DFT results

| compound | space group | theory | remark | result |
|---|---|---|---|---|
| Ca1 O6 Pb2 Te1 | R-3, no. 148 | r2SCAN | - | volume of the unit cell (hexagonal axes, 30 atoms) 431.1 Å³; volume per atom 14.37 Å³ |
| potassium manganese trichloride | Pm-3m, no. 221 | r2SCAN+rVV10 | - | volume of the unit cell 122.3 Å³; number of formula units Z 1; volume per atom 24.47 Å³ |
| Ag2 Ba1 Se2 Sn1 Te2 | Fmm2, no. 42 | r2SCAN | - | volume of the unit cell 1003 Å³; number of atoms in the cell 32 |
| F6 Mo1 W1 | P21/c, no. 14 | r2SCAN+U | - | volume of the unit cell 227.7 Å³; number of formula units Z 2 |
| HfZrGe4 | Amm2 | r2SCAN | - | volume of the unit cell 216.1 Å³; number of formula units Z 2 |
| TbFeCl | R-3m | r2SCAN | - | volume of the unit cell (hexagonal axes, 18 atoms) 410.6 Å³; volume per atom 22.81 Å³ |
| As1 Cu1 Mg1 | F-43m, no. 216 | r2SCAN | - | volume of the unit cell (Z = 4) 202.2 Å³ |
| ZrGeSiN4 | I212121 | PET-OMAD-S (machine-learned potential) | - | volume of the unit cell 310.1 Å³; number of formula units Z 4 |
| Ca1 O6 Ru2 Sr1 | Imm2, no. 44 | r2SCAN | - | volume of the unit cell 237.2 Å³; number of formula units Z 2; volume per atom 11.86 Å³ |
| C2 Nb1 Ta1 | P-4m2, no. 115 | PET-OMAD-S (machine-learned potential) | - | volume of the unit cell (4 atoms) 55.25 Å³ |
| Sr6ZrO8 | Fm-3m | PBEsol | - | volume of the unit cell (Z = 4) 1028 Å³ |
| Pd3In4 | C2/m | r2SCAN | - | volume of the unit cell 290.3 Å³; number of atoms in the cell 14; volume per atom 20.74 Å³ |
| Sb2 Sn1 Te4 | R3m, no. 160 | r2SCAN+rVV10 | - | volume of the unit cell (hexagonal axes) 686.1 Å³; number of formula units Z 3 |
| Al1 C1 N1 Si1 | P3m1, no. 156 | r2SCAN | - | volume of the unit cell 42.56 Å³; number of atoms in the cell 4 |
| AsH4Br | P4/nmm | rev-vdW-DF2 | - | volume of the unit cell (12 atoms) 164.4 Å³ |
| melilite-type Ba2CuGe2O7 | - | PBEsol | - | volume of the unit cell (24 atoms) 387.5 Å³; volume per atom 16.15 Å³ |
| Cs2HF | P4/mmm | r2SCAN | - | volume of the unit cell (Z = 1) 101.4 Å³ |
| Ir6 Rh1 Ti1 | Fm-3m, no. 225 | r2SCAN | - | volume of the unit cell (Z = 4) 454.1 Å³ |
| C3 Hf1 Mo2 Nb3 | P3m1, no. 156 | PBE | - | volume of the unit cell (Z = 1) 124.9 Å³; volume per atom 13.88 Å³ |
| Cs1 Hg1 Nd1 Te3 | Cmcm, no. 63 | r2SCAN+rVV10 | - | volume of the unit cell 910.3 Å³; number of atoms in the cell 24 |
| Ba2Fe2As4O11 | I4/mcm | r2SCAN+U | - | volume of the unit cell (Z = 4) 1227 Å³ |
| NbTi2Sn2S10 | C2/m | r2SCAN+D3(BJ) | - | volume of the unit cell 632.6 Å³; number of atoms in the cell 30; volume per atom 21.09 Å³ |
| Hf1 Pt2 Sc1 | Fm-3m, no. 225 | r2SCAN | - | volume of the unit cell (Z = 4) 288.0 Å³ |
| C1 S2 V2 | R-3m, no. 166 | r2SCAN | - | volume of the unit cell (hexagonal axes, 15 atoms) 211.8 Å³ |
| Al8 Cu2 Rh1 Ti1 | P422, no. 89 | SevenNet-0 (machine-learned potential) | doubtful: it relaxed to a cell whose proportions differ from the given one's by over 8% | volume of the unit cell 187.9 Å³; number of formula units Z 1 |
| CaScMg4Cu4 | P-1 | HSE12s | - | volume of the unit cell 205.7 Å³; number of atoms in the cell 10; volume per atom 20.57 Å³ |
| Ga2 Mn1 Rh2 Ru1 | Cm, no. 8 | SevenNet-l3i5 (machine-learned potential) | - | volume of the unit cell (24 atoms) 332.9 Å³; volume per atom 13.87 Å³ |
| As4 Mn1 Rh3 | Pm, no. 6 | HSE06 | - | volume of the unit cell (Z = 1) 126.7 Å³; volume per atom 15.84 Å³ |
| HfNb2Cu | P4/mmm | r2SCAN | - | volume of the unit cell (Z = 1) 70.01 Å³ |
| Al1 Bi1 O6 Sr2 | I4/m, no. 87 | HSE06 | - | volume of the unit cell (20 atoms) 248.1 Å³; volume per atom 12.41 Å³ |
| half-Heusler yttrium platinum bismuth | - | PBEsol | - | volume of the unit cell (12 atoms) 293.8 Å³ |
| Fe3PtNi12 | P4/mmm | EAM (force field) | - | volume of the unit cell 178.3 Å³; number of formula units Z 1 |